DFT results

At the PBE level, Mn2AsPO8 in Amm2, No. 38 shows a volume of the unit cell (24 atoms) of 279.9 Å³.
At the r2SCAN+rVV10 level, TlHgInTe4 in I-4, No. 82 shows a unit cell volume (14 atoms) of 495.5 Å³.
At the r²SCAN level, Sn4SbTe2 in R3m, No. 160 shows a conventional cell volume (hexagonal axes) of 1432 Å³, a number of atoms in the cell of 42 and a volume per atom of 34.09 Å³.
At the HSE06 level, Ra2GdWO6 in P6_3/mmc, No. 194 shows a cell volume of 651.6 Å³, a number of formula units Z of 4 and a volume per atom of 16.29 Å³.
According to r2SCAN+D3, Bi3O4Cl in C2/c, No. 15 has a unit-cell volume of 595.8 Å³ and a number of formula units Z of 4.
According to PET-OMat-S (machine-learned potential), LaYIrGa in Amm2, No. 38 has a conventional cell volume of 194.9 Å³ and a number of atoms in the cell of 8.
According to PET-OMat-S (machine-learned potential), Ce2SbBi in R-3m, No. 166 has a unit cell volume (hexagonal axes, 12 atoms) of 420.7 Å³.
At the r²SCAN level, Li6CaPb2Bi in Immm shows a unit cell volume of 480.8 Å³ and a number of formula units Z of 2.
According to HSE06, InTaSe4 in P2/c, No. 13 has a volume of the conventional unit cell (12 atoms) of 298.7 Å³.
According to PBE, Zr3SiO8 in Amm2 has a unit-cell volume (24 atoms) of 270.0 Å³.
At the r2SCAN+rVV10 level, Y5Si3Te12 in P2/m shows a unit cell volume of 1350 Å³ and a number of atoms in the cell of 40.
According to r²SCAN, La3VAs5 in P6_3/mcm, No. 193 has a volume of the unit cell (18 atoms) of 417.2 Å³.
At the r²SCAN level, Ca6SnSiO2 in I4/mmm, No. 139 shows a unit cell volume of 434.0 Å³ and a number of formula units Z of 2.
According to PBE+D3, BaSnF4 in P4/nmm has a cell volume V (Z = 2) of 220.8 Å³.
According to r²SCAN, Ba5Sr6Ca in Immm has a unit cell volume of 1429 Å³ and a number of atoms in the cell of 24.
According to r²SCAN, NiAs-type cobalt monoantimonide has a volume of the unit cell (4 atoms) of 66.96 Å³.
According to PBEsol, CuCdAlTe3 in Cm, No. 8 has a cell volume of 348.9 Å³ and a number of formula units Z of 2.
According to OFR2, Ni3S4 in Fd-3m has a unit cell volume (Z = 8) of 821.5 Å³ and a volume per atom of 14.67 Å³.
According to PBEsol, BeZn2CdS4 in P-42m, No. 111 has a conventional cell volume (Z = 1) of 152.5 Å³.
According to SevenNet-l3i5 (machine-learned potential), CdAuAlO4 in R3m, No. 160 has a unit cell volume (hexagonal axes, Z = 3) of 268.9 Å³.
According to r²SCAN, Cu2Ga2SeS3 in C2 has a volume of the conventional unit cell of 309.3 Å³ and a number of atoms in the cell of 16.
At the PET-OMAD-S (machine-learned potential) level, Zr3Hf3Ge2P in P-62m, No. 189 shows a unit cell volume (9 atoms) of 169.1 Å³.
At the PET-OMat-S (machine-learned potential) level, InBP2 in P3m1, No. 156 shows a conventional cell volume of 144.9 Å³ and a number of atoms in the cell of 8.
According to r2SCAN+D4, Bi2Se3 (bismuth selenide) in P2_1/m, No. 11 has a unit cell volume (Z = 2) of 307.6 Å³ and a volume per atom of 30.76 Å³.
At the PBEsol level, ordered Mg0.125Hg0.875Te in I-42m, No. 121 shows a cell volume V (32 atoms) of 1103 Å³ and a volume per atom of 34.45 Å³.
At the r²SCAN level, K5Ni2Sn5As6 in P3m1, No. 156 shows a unit-cell volume (18 atoms) of 491.2 Å³ and a volume per atom of 27.29 Å³.
At the LDA level, SnSiO4 in Pmma shows a cell volume of 266.7 Å³, a number of formula units Z of 2 and a volume per atom of 22.23 Å³.
According to r²SCAN, Zn2P2S7 in C2, No. 5 has a conventional cell volume (22 atoms) of 477.4 Å³ and a volume per atom of 21.70 Å³.
At the r2SCAN+rVV10 level, Re2O2BrCl3 in C2, No. 5 shows a volume of the conventional unit cell of 309.4 Å³ and a number of atoms in the cell of 16.
At the r2SCAN+rVV10 level, NbCl5 (niobium pentachloride) in C2/m, No. 12 shows a unit-cell volume (Z = 12) of 1870 Å³.
At the r2SCAN+U level, InGa2MoO6 in C2/c, No. 15 shows a cell volume of 485.6 Å³ and a number of atoms in the cell of 40.
At the r2SCAN+rVV10 level, C6H14CuN8O10 in P-1, No. 2 shows a cell volume of 703.6 Å³ and a number of atoms in the cell of 78.